compound & space group & system & functional & directionally averaged electron mobility at 300 K [cm² V⁻¹ s⁻¹] & electron mobility μe in the loading direction at T = 300 K [cm² V⁻¹ s⁻¹] & μn (⊥ stress, avg., 300 K) [cm² V⁻¹ s⁻¹] & orientation-averaged mobility of holes at 300 K [cm² V⁻¹ s⁻¹] & hole mobility parallel to the applied stress at 300 K [cm² V⁻¹ s⁻¹] & 300 K mobility of holes averaged over directions perpendicular to the stress [cm² V⁻¹ s⁻¹] \\
\hline
GaAlS2Se & Cm, no. 8 & +2.4% uniaxial strain parallel to [010] & PBEsol on HSE06 bands with spin–orbit coupling & 210.8 & 240.7 & 195.9 & 14.05 & 26.32 & 7.918 \\